Simulation summary

monoclinic iron uranium sulfide FeU2S5 (C2/c, monoclinic), T = 600 K by DFT (r2SCAN) => median mean free path of heat-carrying phonons 18 nm, median phonon group velocity (heat-carrying modes) 2.2 km s⁻¹, median phonon scattering time for heat-carrying modes 6.3 ps
beta-YF3-type YbF3, T = 600 K by DFT (r2SCAN) => median mean free path of heat-carrying phonons 7.6 nm, median phonon group velocity (heat-carrying modes) 2.5 km s⁻¹, median phonon scattering time for heat-carrying modes 2.6 ps
monoclinic calcium lanthanum tantalum oxide Ca2LaTaO6 (Pc, monoclinic), T = 300 K by DFT (r2SCAN) => median mean free path of heat-carrying phonons 25 nm, median phonon group velocity (heat-carrying modes) 3.0 km s⁻¹, median phonon scattering time for heat-carrying modes 8.1 ps
trigonal CaGeSeO6 (P312, trigonal), T = 300 K by DFT (r2SCAN) => median mean free path of heat-carrying phonons 39 nm, median phonon group velocity (heat-carrying modes) 3.8 km s⁻¹, median phonon scattering time for heat-carrying modes 10 ps
kesterite Cu2ZnGeS4 (I-4), at 600 K by DFT (r2SCAN) => median mean free path of heat-carrying phonons 68 nm, median phonon group velocity (heat-carrying modes) 2.8 km s⁻¹, median phonon scattering time for heat-carrying modes 22 ps
orthorhombic potassium copper oxide KCuO2 (Cmcm, orthorhombic), T = 300 K by DFT (r2SCAN) => median mean free path of heat-carrying phonons 8.1 nm, median phonon group velocity (heat-carrying modes) 3.5 km s⁻¹, median phonon scattering time for heat-carrying modes 1.9 ps
rhombohedral zinc beryllium sulfide ZnBeS2 (R3m, rhombohedral), T = 600 K by DFT (r2SCAN) => median mean free path of heat-carrying phonons 47 nm, median phonon group velocity (heat-carrying modes) 3.4 km s⁻¹, median phonon scattering time for heat-carrying modes 13 ps
ilmenite-type ZnTiO3, T = 300 K by DFT (r2SCAN) => median mean free path of heat-carrying phonons 34 nm, median phonon group velocity (heat-carrying modes) 3.9 km s⁻¹, median phonon scattering time for heat-carrying modes 7.2 ps
tetragonal rubidium mercury oxide Rb2HgO2 (I4/mmm, tetragonal), T = 300 K by DFT (r2SCAN) => median mean free path of heat-carrying phonons 15 nm, median phonon group velocity (heat-carrying modes) 1.4 km s⁻¹, median phonon scattering time for heat-carrying modes 11 ps
tetradymite-type Sb2Te2Se (R-3m, rhombohedral), T = 300 K by r2SCAN+rVV10 => median mean free path of heat-carrying phonons 21 nm, median phonon group velocity (heat-carrying modes) 1.5 km s⁻¹, median phonon scattering time for heat-carrying modes 13 ps
tetragonal gallium selenide Ga2Se5 (I4/m, tetragonal), T = 300 K by r2SCAN+rVV10 => median mean free path of heat-carrying phonons 53 nm, median phonon group velocity (heat-carrying modes) 2.0 km s⁻¹, median phonon scattering time for heat-carrying modes 23 ps
triclinic lanthanum copper manganese sulfide La4Cu6MnS10 (P-1, triclinic), T = 300 K by DFT (r2SCAN) => median mean free path of heat-carrying phonons 20 nm, median phonon group velocity (heat-carrying modes) 2.4 km s⁻¹, median phonon scattering time for heat-carrying modes 6.6 ps
orthorhombic CaGeSe2 (Pmn21, orthorhombic), T = 300 K by r2SCAN+rVV10 => median mean free path of heat-carrying phonons 3.6 nm, median phonon group velocity (heat-carrying modes) 2.0 km s⁻¹, median phonon scattering time for heat-carrying modes 1.9 ps
LiScPdGe (F-43m), at 600 K by DFT (r2SCAN) => median mean free path of heat-carrying phonons 16 nm, median phonon group velocity (heat-carrying modes) 2.6 km s⁻¹, median phonon scattering time for heat-carrying modes 4.9 ps
monoclinic Ba4TeSeS2 (P2/m, monoclinic), T = 600 K by r2SCAN+rVV10 => median mean free path of heat-carrying phonons 18 nm, median phonon group velocity (heat-carrying modes) 1.8 km s⁻¹, median phonon scattering time for heat-carrying modes 10 ps
orthorhombic Cd2GeAs4 (Pnma, orthorhombic), T = 600 K by DFT (r2SCAN) => median mean free path of heat-carrying phonons 56 nm, median phonon group velocity (heat-carrying modes) 1.7 km s⁻¹, median phonon scattering time for heat-carrying modes 27 ps